DFT results

cubic LiNa2Sb [F-43m, cubic] by DFT-PBE → total spin moment 0.00 μB per formula unit
Cu2TiO3 [C2/m] by r2SCANh → total spin moment 0.00 μB per formula unit
rhombohedral Cl2GeSc2 [R-3m, rhombohedral] by rev-vdW-DF2 → total spin moment 0.00 μB per formula unit
trigonal HfSe6Zr2 [P-31m, trigonal] by r2SCAN+rVV10 → total spin moment 0.00 μB per formula unit
LiRuBi2O6 [R3] by r2SCAN+SOC (remark: not the ground state) → total spin moment 2.98 μB per formula unit
Dy3Sc2S6 [C2/m] by DFT-PBEsol (remark: 4f moments left out) → total spin moment 0.00 μB per formula unit
FeNiF6 [R-3] by DFT-r2SCAN (remark: other calculations of this phase find no net moment) → total spin moment 2.0 μB per formula unit
rhombohedral AgCrP2S6 (silver chromium thiophosphate) [R3, rhombohedral] by DFT-r2SCAN → total spin moment 3.0 μB per formula unit
rhombohedral Bi2LuMg2Rh5 [R-3m, rhombohedral] by DFT-r2SCAN → total spin moment 1.63 μB per formula unit
tetragonal Pt26Sc5Te10 [I-4, tetragonal] by DFT-r2SCAN → total spin moment 0.00 μB per formula unit
K2NaGaP2 [Ibam] by DFT-HSE06 → total spin moment 0.00 μB per formula unit
triclinic O17V2W4 [P1, triclinic] by DFT-r2SCAN → total spin moment 0.00 μB per formula unit
hexagonal ReB3 (rhenium triboride) [P-6m2, hexagonal] by DFT-r2SCAN → total spin moment 0.00 μB per formula unit
cubic Cr4GaNaS8 [F-43m, cubic] by DFT-r2SCAN → total spin moment 0.00 μB per formula unit
rhombohedral Mn2Sc2Se5 [R3m, rhombohedral] by r2SCAN+rVV10 (remark: the magnetic order is undecided) → total spin moment 1.25 μB per formula unit
BiRuO3 [Pm-3m] by BEEF-vdW (remark: another spin order may be lower) → total spin moment 1.09 μB per formula unit